DFT results

compound  space group  case  functional  remark  result
C<sub>12</sub>H<sub>24</sub>Br<sub>8</sub>Fe<sub>3</sub>N<sub>24</sub>  P-3, trigonal  -  r2SCAN+rVV10 shifted to the HSE06 gap  -  refractive index at 589 nm (across c) 1.81; refractive index at 589 nm (along c) 1.75
GaGeAsSe  P3m1, trigonal  T/K = 300  r2SCAN+rVV10  -  median speed (heat carriers along the worst direction) 0.83 km/s; median lifetime (heat carriers along the worst direction) 92 ps
W-Co compound WCo<sub>7</sub>  P-6m2, hexagonal  Va<sub>Co</sub> migration, path: the easiest  r2SCAN on a learned potential's paths  -  migration barrier 0.85 eV
silicon aluminum oxynitride glass (Si<sub>0.52</sub>Al<sub>0.48</sub>O<sub>1.369</sub>N<sub>0.261</sub>)  -  -  r2SCAN+rVV10  a learned potential made the glass  harmonic heat capacity (500 K) 0.988 J/(g K); harmonic heat capacity (600 K) 1.05 J/(g K)
Cu3AuS2  P1  holes  HSE06 + spin-orbit coupling  -  highest power factor over relaxation time (300 K) 3.7 ×10¹⁰ W/(m K² s); highest power factor over relaxation time (600 K) 11 ×10¹⁰ W/(m K² s); highest power factor over relaxation time (900 K) 25 ×10¹⁰ W/(m K² s)
strontium indium oxide Sr<sub>6</sub>In<sub>2</sub>O  Fm-3m, cubic  -  DFT (r2SCAN)  -  wavelength (dip in reflectance) 520 nm; reflectance (dip in reflectance) 43 %
a-Nb<sub>0.9</sub>Mg<sub>0.1</sub>O<sub>2.01</sub>N<sub>0.22</sub> on top of GaN  -  -  r2SCAN with hybrid band edges  a learned potential made the glass; this method failed a lab check: barrier for electrons  electron barrier 0.626 eV
magnesium cadmium selenide Mg<sub>4</sub>CdSe<sub>5</sub>  P3m1, trigonal  hole carriers  r2SCAN + spin-orbit coupling  -  Seebeck coefficient at 900 K (doping 1e+18 per cm³) 583 μV/K; Seebeck coefficient at 900 K (doping 1e+19 per cm³) 388 μV/K; Seebeck coefficient at 900 K (doping 1e+20 per cm³) 213 μV/K; Seebeck coefficient at 900 K (doping 1e+21 per cm³) 80 μV/K